Simulation summary

Q: What does MACE-MPA-0+D3(BJ) (machine-learned potential) give for AgGaP2Se5S (P1, triclinic)?
A: The volume of the conventional unit cell is 229.4 Å³, the number of formula units Z is 1 and the volume per atom is 22.94 Å³.

Task: estimate the DFT (r2SCAN) result for W6Ni7 (R-3m, rhombohedral).
Answer: volume of the conventional unit cell (hexagonal axes) 496.1 Å³ and number of atoms in the cell 39

Q: What does GFN1-xTB (tight binding) give for CaPb4Te4Se (I4/m, tetragonal)?
A: The volume of the conventional unit cell is 570.4 Å³ and the number of atoms in the cell is 20.

Q: What does HSE12s give for YSc3O6 (R-3, rhombohedral)?
A: The volume of the conventional unit cell (hexagonal axes) is 392.1 Å³, the number of formula units Z is 3 and the volume per atom is 13.07 Å³.

Task: estimate the r2SCAN+rVV10 result for 2H-WSe2.
Answer: volume of the conventional unit cell (6 atoms) 124.6 Å³ and volume per atom 20.77 Å³

Q: What does r2SCAN+rVV10 give for CsTaN2 (I-42d, tetragonal)?
A: The volume of the conventional unit cell is 334.6 Å³ and the number of atoms in the cell is 16.

Q: What does SevenNet-0 (machine-learned potential) give for HfMoWC2 (R3m, rhombohedral)?
A: The volume of the conventional unit cell (hexagonal axes) is 192.2 Å³, the number of formula units Z is 3 and the volume per atom is 12.81 Å³.

Task: estimate the PBEsol+D3(BJ) result for Ag2ZnGeS4 (Pc, monoclinic).
Answer: volume of the conventional unit cell 325.9 Å³, number of formula units Z 2 and volume per atom 20.37 Å³

Task: estimate the DFT (PBEsol) result for Fe3CoNi12 (P4/mmm).
Answer: volume of the conventional unit cell (16 atoms) 168.9 Å³

Q: What does PET-OMat-S (machine-learned potential) give for Li8CrO6 (R-3, rhombohedral)?
A: The volume of the conventional unit cell (hexagonal axes, 45 atoms) is 373.5 Å³.

Task: estimate the SevenNet-l3i5+D3(BJ) (machine-learned potential) result for Zn2PBr (P3m1, trigonal).
Answer: volume of the conventional unit cell (4 atoms) 93.76 Å³ and volume per atom 23.44 Å³

Q: What does optPBE-vdW give for Hf2SnSe4Te2 (C2/m)?
A: The volume of the conventional unit cell (18 atoms) is 529.8 Å³.

Q: What does PET-MAD-S 1.6 (machine-learned potential) give for orthorhombic perovskite BaTiO3?
A: The volume of the conventional unit cell (Z = 2) is 130.2 Å³.

Q: What does DFT (PBEsol) give for Gd2MoO2 (I4/mmm)?
A: The volume of the conventional unit cell (Z = 2) is 189.9 Å³ and the volume per atom is 18.99 Å³.

Q: What does r2SCAN+rVV10 give for HgZnGeS4 (I-4, tetragonal)?
A: The volume of the conventional unit cell is 306.6 Å³ and the number of atoms in the cell is 14.

Task: estimate the DFT (r2SCAN) result for NbV3Au4Al4 (C2/m, monoclinic) (remark: not the ground state).
Answer: volume of the conventional unit cell (24 atoms) 385.6 Å³